First-principles data

At the r2SCAN+rVV10 level, Ba2BiO3I (C2/m) shows a unit cell volume (28 atoms) of 741.4 Å³. At the r²SCAN level, cubic NbMo7 (Im-3m, #229) shows a unit cell volume of 254.2 Å³ and a number of atoms in the cell of 16. According to r²SCAN, monoclinic Sr4Ag5Zn2 (P2/m, #10) has a unit cell volume (Z = 1) of 295.7 Å³ and a volume per atom of 26.88 Å³. At the PBEsol level, trigonal Sr3GeS (P3m1, #156) shows a unit cell volume of 169.7 Å³ and a number of atoms in the cell of 5. According to r²SCAN, rhombohedral CaTaN2 (R-3m, #166) has a unit cell volume (hexagonal axes, Z = 3) of 144.1 Å³. At the PET-OMat-S (machine-learned potential) level, orthorhombic HfTiVN3 (Imm2, #44) shows a unit-cell volume of 122.5 Å³, a number of formula units Z of 2 and a volume per atom of 10.21 Å³. At the SevenNet-l3i5 (machine-learned potential) level, orthorhombic Sc2S3 (Pnma, #62) shows a unit cell volume (Z = 4) of 374.4 Å³ and a volume per atom of 18.72 Å³. At the MACE-MPA-0 (machine-learned potential) level, monoclinic Zn2HfTiO6 (C2/m, #12) shows a conventional cell volume of 253.9 Å³ and a number of atoms in the cell of 20.